According to r2SCAN+rVV10 with HSE06 band edges, orthorhombic YCrO3(100) covered by cubic CoSi2(110) (remark: this method failed a lab check: a barrier's change between two metals on one substrate) has an n-type Schottky barrier of 1.48 eV and a p-type Schottky barrier of 2.96 eV.
At the r²SCAN level, Li3Cu2F7 (space group Cmc21) shows a conduction-band effective mass of 19.00 m0.
At the r2SCAN+rVV10 with HSE06 band edges level, a Mo vacancy in 3R-MoSeS (space group R3m) (remark: further charges may be stable) shows an acceptor ionization energy (-1/0) of 0.35 eV, a (-1/0) level's depth below the conduction band minimum of 1.02 eV, a (-2/-1) level relative to the valence band maximum of 0.76 eV, a (-2/-1) level's depth below the conduction band minimum of 0.61 eV, a (-3/-2) level relative to the valence band maximum of 1.15 eV and a (-3/-2) level's depth below the conduction band minimum of 0.22 eV.
At the HSE06+SOC level, Al0.5625Ga0.4375Sb/Al0.125Ga0.875Sb on InAs(001) shows a CBO (Al0.125Ga0.875Sb − Al0.5625Ga0.4375Sb) of -0.299 eV, a VBO (Al0.5625Ga0.4375Sb − Al0.125Ga0.875Sb) of -0.191 eV, a calculated bandgap of Al0.5625Ga0.4375Sb of 1.22 eV and a calculated bandgap of Al0.125Ga0.875Sb of 0.733 eV.
According to r2SCAN+rVV10 with HSE06 band edges, Mg on Cu's site in CuHgSeBr (space group Pmma) has a 300 K emission peak width (FWHM) for capture of a VBM hole by the -1 charge state of 0.29 eV.
According to r²SCAN, BaCF (space group C2/m) has a lowest Γ-point phonon frequency excluding acoustic modes (imaginary reported as negative) of 57.52 cm⁻¹, a mean high-frequency relative permittivity of 2.791 and a polarization-averaged long-wavelength refractive index of 1.671.
At the r2SCAN+rVV10 with HSE06 band edges level, Fm-3m Pt(100) on Pm-3m SrTiO3(100), fit 4 (remark: this method failed a lab check: a barrier's change between two metals on one substrate) shows an n-type Schottky barrier of 0.883 eV and a p-type Schottky barrier of 2.45 eV. Experiment gives Pt on SrTiO3 a Schottky barrier for electrons of 0.1 eV (n-type, in hydrogen atmosphere).
According to r²SCAN, lithium strontium copper nitride (LiSr2CuN2) (space group P42/mnm) has a volume of 18 Å³ per atom.
At the r²SCAN level, CrVO4-type TlPO4 shows a C44 of 30.1 GPa, a C55 of 47.8 GPa and a C66 of 29.9 GPa.
According to r²SCAN, the B 1s core level of h-BN (space group P63/mmc) (reference: ZrB2, in space group 191) has a core-level-to-VBM binding energy difference of 188.29 eV, a core-level binding energy shift of 0.39 eV, a core-level shift in the initial-state approximation of -1.86 eV and a final-state contribution to the CLS of 2.25 eV.
According to r2SCAN+SOC, the Co-Ni-Rh compound Co2NiRh (space group Pmma) has a magnetic polarization J (spin only) of 1.39 T.
According to r2SCAN+SOC, holes in silver bismuth indium sulfide (AgBiIn4S8) (space group R3m) (remark: The undoped crystal's own electrons and holes change the coefficient by 10 μV/K or more up to 10¹⁸ per cm³ at 300 K, up to 10¹⁹ at 600 K and up to 10²⁰ at 900 K, and the second set's often at heavier doping and lower temperature too. Those values, of which some even have their sign reversed, hang on the gap, and on giving electrons and holes the same relaxation time. r2SCAN usually makes a gap too narrow. HSE06 gives these bands a gap of 0.66 eV) has a Seebeck coefficient S at T = 900 K and doping concentration 1e+18 cm⁻³ of -142 uV/K, a Seebeck coefficient S at T = 900 K and doping concentration 1e+19 cm⁻³ of -101 uV/K, a Seebeck coefficient S at T = 900 K and doping concentration 1e+20 cm⁻³ of 238 uV/K and a Seebeck coefficient S at T = 900 K and doping concentration 1e+21 cm⁻³ of 128 uV/K.